Computed values

At the a learned potential, harmonic, on a structure that the potential relaxed and DFT didn't level, ordered Na0.5Li0.5C [P4/nmm, tetragonal] shows a wavenumber of the lowest-lying q = 0 optical phonon computed with an ML potential (negative for an unstable mode) of -99 1/cm, a maximum phonon frequency at Γ from a machine-learned interatomic potential (no NAC) of 1902 1/cm, a lowest cell-doubling zone-boundary phonon frequency (MLIP, imaginary modes shown as negative) of -115 1/cm, a wavenumber of the largest imaginary mode from a machine-learned force field (written as negative, 0 if absent) of -115 1/cm and a highest phonon frequency from a machine-learned interatomic potential of 1903 1/cm.

According to PET-MAD, harmonic, on a structure that the potential relaxed and DFT didn't, ZnTi2GeS6 [Imma, orthorhombic] has a wavenumber of the lowest-lying q = 0 optical phonon computed with an ML potential (negative for an unstable mode) of 46 1/cm, a maximum phonon frequency at Γ from a machine-learned interatomic potential (no NAC) of 392 1/cm, a lowest cell-doubling zone-boundary phonon frequency (MLIP, imaginary modes shown as negative) of 34 1/cm, a wavenumber of the largest imaginary mode from a machine-learned force field (written as negative, 0 if absent) of 0 1/cm, a highest phonon frequency from a machine-learned interatomic potential of 394 1/cm and an average phonon frequency from a machine-learning interatomic potential of 206 1/cm.

At the PET-OMat, harmonic, on a structure that the potential relaxed and DFT didn't level, CoPb [P4/nmm] shows a wavenumber of the lowest-lying q = 0 optical phonon computed with an ML potential (negative for an unstable mode) of 8 1/cm, a maximum phonon frequency at Γ from a machine-learned interatomic potential (no NAC) of 257 1/cm, a lowest cell-doubling zone-boundary phonon frequency (MLIP, imaginary modes shown as negative) of 4 1/cm, a wavenumber of the largest imaginary mode from a machine-learned force field (written as negative, 0 if absent) of 0 1/cm, a highest phonon frequency from a machine-learned interatomic potential of 265 1/cm and an average phonon frequency from a machine-learning interatomic potential of 116 1/cm.

At the PET-MAD, harmonic, on a structure that the potential relaxed and DFT didn't level, GaB [Im-3] shows a wavenumber of the lowest-lying q = 0 optical phonon computed with an ML potential (negative for an unstable mode) of 69 1/cm, a maximum phonon frequency at Γ from a machine-learned interatomic potential (no NAC) of 938 1/cm, a lowest cell-doubling zone-boundary phonon frequency (MLIP, imaginary modes shown as negative) of 32 1/cm, a wavenumber of the largest imaginary mode from a machine-learned force field (written as negative, 0 if absent) of 0 1/cm, a highest phonon frequency from a machine-learned interatomic potential of 938 1/cm and an average phonon frequency from a machine-learning interatomic potential of 411 1/cm.

According to a learned potential, harmonic, on a structure that the potential relaxed and DFT didn't, K6MgSi8 [Pa-3, cubic] has a wavenumber of the lowest-lying q = 0 optical phonon computed with an ML potential (negative for an unstable mode) of 24 1/cm, a maximum phonon frequency at Γ from a machine-learned interatomic potential (no NAC) of 489 1/cm, a lowest cell-doubling zone-boundary phonon frequency (MLIP, imaginary modes shown as negative) of 23 1/cm, a wavenumber of the largest imaginary mode from a machine-learned force field (written as negative, 0 if absent) of 0 1/cm, a highest phonon frequency from a machine-learned interatomic potential of 489 1/cm and an average phonon frequency from a machine-learning interatomic potential of 180 1/cm.

At the PET-MAD, harmonic, on a structure that the potential relaxed and DFT didn't level, AgScMoO5 [Cmce, orthorhombic] shows a wavenumber of the lowest-lying q = 0 optical phonon computed with an ML potential (negative for an unstable mode) of -24 1/cm, a maximum phonon frequency at Γ from a machine-learned interatomic potential (no NAC) of 948 1/cm, a lowest cell-doubling zone-boundary phonon frequency (MLIP, imaginary modes shown as negative) of -10 1/cm, a wavenumber of the largest imaginary mode from a machine-learned force field (written as negative, 0 if absent) of -24 1/cm and a highest phonon frequency from a machine-learned interatomic potential of 967 1/cm.

According to a learned potential, harmonic, on a structure that the potential relaxed and DFT didn't, NbSbO4 [Pc, monoclinic] has a wavenumber of the lowest-lying q = 0 optical phonon computed with an ML potential (negative for an unstable mode) of 92 1/cm, a maximum phonon frequency at Γ from a machine-learned interatomic potential (no NAC) of 794 1/cm, a lowest cell-doubling zone-boundary phonon frequency (MLIP, imaginary modes shown as negative) of 58 1/cm, a wavenumber of the largest imaginary mode from a machine-learned force field (written as negative, 0 if absent) of 0 1/cm, a highest phonon frequency from a machine-learned interatomic potential of 867 1/cm and an average phonon frequency from a machine-learning interatomic potential of 346 1/cm.

According to PET-MAD, harmonic, on a structure that the potential relaxed and DFT didn't, ordered ZnZr0.5Ti0.5Te3 [Pm, monoclinic] has a wavenumber of the lowest-lying q = 0 optical phonon computed with an ML potential (negative for an unstable mode) of 7 1/cm, a maximum phonon frequency at Γ from a machine-learned interatomic potential (no NAC) of 253 1/cm, a lowest cell-doubling zone-boundary phonon frequency (MLIP, imaginary modes shown as negative) of 3 1/cm, a wavenumber of the largest imaginary mode from a machine-learned force field (written as negative, 0 if absent) of 0 1/cm, a highest phonon frequency from a machine-learned interatomic potential of 258 1/cm and an average phonon frequency from a machine-learning interatomic potential of 120 1/cm.